At the r2SCAN+U level, CrIn2F8 in C2/m shows an electron mass (along b) of 0.48 m_e, an electron mass (at 4° from a) of 0.52 m_e and an electron mass (at 4° from the normal to the ab plane) of 0.58 m_e.
According to r²SCAN, the (01-12) face of rhenium triiodide (ReI3) in R-3m has a surface energy of 0.01 J/m2.
At the r2SCAN+rVV10 with HSE06 band edges level, F-43m CdSe(100) on Amm2 BaTiO3(100) shows a valence offset (film less substrate) of 2.34 eV and a conduction offset (film less substrate) of 0.22 eV.
At the r²SCAN level, Ba5B3O9Cl in C222_1 (remark: signs depend on the cell's orientation) shows a piezoelectric strain coefficient (d14) of -1.4 pC/N, a piezoelectric strain coefficient (d25) of -11.6 pC/N and a piezoelectric strain coefficient (d36) of 7.3 pC/N.
According to HSE, VNb4MgO12 in P1 has a theoretical band gap of 1.08 eV.
At the HSE level, Mg vacancy in MgCdTe2 in P3m1 shows a transition level above valence band (-1/-2) of 0.73 eV and a transition level below conduction band (-1/-2) of 1.50 eV.
At the r²SCAN level, a-SiCaOxNy (Si:Ca = 83:17, O:N = 39:61) (remark: a learned potential made the glass) shows a static dielectric constant of 8.621.
According to r2SCAN+rVV10, calcium monofluoride (CaF) in P4/nmm has an elastic constant (C11) of 80.5 GPa, an elastic constant (C12) of 21.3 GPa, an elastic constant (C13) of 23.2 GPa, an elastic constant (C33) of 78.1 GPa, an elastic constant (C44) of 15.8 GPa and an elastic constant (C66) of 26.5 GPa.
At the the RPA on the spins' coupling (on r2SCAN+U's orbitals) level, Mg9CuO10 in C2/m shows a lead of parallel spins by the RPA of 1 meV per magnetic atom.
According to r2SCAN+rVV10, Bi2NdCs3Te6 in C2/m has a mean electron mass of 0.52 m_e.
At the r²SCAN level, Hf substituting for Ti (next to 12 Mn and 4 Ti) in Ti3Mn8Ga in P3m1 (1 in 9) shows a density of states within about 0.4 eV of the Fermi level of 1.048 states/eV per atom.
At the DFT-LDA level, an Al-for-Tl substitution (AlTl) in TlPd2Se3 in P-3m1 (dopant: Al, 16.7%) shows a theoretical gap between filled and empty levels of 0.000 eV.